Simulation summary

Hf₂Zr₂CN₃ in Cmmm, No. 65 by r2SCAN → unit cell volume (16 atoms) 193.0 Å³
Fe₅Ga₂Si in I4/mmm, No. 139 by PBEsol → unit cell volume 174.7 Å³, number of atoms in the cell 16, volume per atom 10.92 Å³
Li₄TiIrO₆ in C2, No. 5 by r2SCAN → unit-cell volume (Z = 2) 212.4 Å³
Ba3Hf2O7 in I4/mmm by MACE-MPA-0 (machine-learned potential) → unit-cell volume 388.9 Å³, number of formula units Z 2
CsH3Zn2S2O10 in C2/m by r2SCAN → unit-cell volume 454.8 Å³, number of formula units Z 2
dilithium chromate in R3̄, No. 148 by r²SCAN+U → volume of the unit cell (hexagonal axes, Z = 18) 1569 Å³
Al3PAsSb in C222 by r2SCAN → volume of the unit cell (Z = 4) 577.4 Å³
Ti₄TaCo₃ in P4/mmm, No. 123 by EAM (force field) → unit cell volume 121.1 Å³, number of atoms in the cell 8
NbMo₃ in Cmmm, No. 65 by r2SCAN → volume of the conventional unit cell (Z = 2) 129.5 Å³
TlAuSe in Imma by r²SCAN+rVV10 → unit cell volume (12 atoms) 327.5 Å³
LiClO4 in Pnma by MACE-MPA-0 (a learned potential that was trained on PBE), at its own relaxed structure and not DFT's → conventional cell volume (Z = 4) 306.5 Å³, volume per atom 12.77 Å³
Sr₂MnTeO₆ in I4/m, No. 87 by PBEsol (remark: not the ground state) → volume of the conventional unit cell (20 atoms) 255.7 Å³